Calculations on SrRuCuSi2 (No. 119) with DFT (r2SCAN) yield an ab-plane electron-phonon resistivity at 300 K of 36.30 micro-ohm cm, a phonon-limited resistivity along the c axis at 300 K of 74.21 micro-ohm cm, an EPC constant λ of 0.682 and an electronic mean free path at T = 300 K of 3.183 nm.